r²SCAN run on KTlI2 [Cm] finished: total spin moment = 0.00 μB per formula unit
r²SCAN run on Ag2HfF8 [P-3m1] finished: net magnetic moment = 0.00 μB per formula unit
GGA-PBE run on TaW [P4/nmm] finished: magnetic moment = 0.00 μB per formula unit
HSEsol run on In3SbO7 [P-1] finished: total moment μ_tot = 0.00 μB per formula unit
r²SCAN+rVV10 run on SrZr4Te8 [C2/m] finished: net magnetic moment = 0.00 μB per formula unit
r²SCAN+rVV10 run on PbWTe3 [Pnma] finished: magnetic moment = 0.00 μB per formula unit
r²SCANh run on Ag24Sb7PS32 [Cm] finished: net magnetic moment = 0.00 μB/formula unit
r²SCAN+rVV10 run on TiMoO4F2 [P21/m] finished: total magnetic moment per formula unit = 0.00 μB
r²SCAN run on SrIn2RuO6 [P63] (remark: the magnetic order is undecided) finished: total magnetic moment = 2.0 μB per formula unit
HSEsol run on Cu9Al27As17NSe18 [Pmm2] finished: total spin moment = 0.00 μB per formula unit
r²SCAN+U run on Cs4Li2Cu4NiAlF24 [P2/m] (remark: the magnetic order is undecided) finished: magnetic moment per formula unit = 1.00 μB
r²SCAN+rVV10 run on sulvanite Cu3NbTe4 finished: magnetic moment = 0.00 μB/formula unit
r²SCAN run on LiBa2ScO4 [P4/mmm] finished: magnetic moment per formula unit = 0.00 μB
r²SCAN run on Ac6MoO12 [R-3] finished: magnetic moment = 0.00 μB per formula unit
r²SCAN run on Y13Co2 [P-1] finished: total moment μ_tot = 0.00 μB per formula unit
r²SCAN run on SrCu2CdF8 [I-4] finished: magnetic moment = 0.00 μB/formula unit
r²SCAN run on Hf5Tl2B8 [R-3m] finished: total magnetic moment = 0.00 μB per formula unit
r²SCAN run on NaRa(CO3)F [P-6] finished: magnetic moment per formula unit = 0.00 μB
r²SCAN run on AgRuTaO5 [P21/c] finished: magnetic moment = 0.00 μB per formula unit
r²SCAN run on CaZnF4 [I41/a] finished: total magnetic moment = 0.00 μB/formula unit
HSE run on In2WO4 [P-3m1] finished: net moment m per formula unit = 0.00 Bohr magnetons
r²SCAN run on La2HgThO6 [P63/mmc] finished: total spin moment = 0.00 μB per formula unit
r²SCAN run on double perovskite Rb2AgSbCl6 finished: total spin moment = 0.00 μB per formula unit
LDA run on D03 Fe3Ga finished: magnetic moment = 6.14 μB/formula unit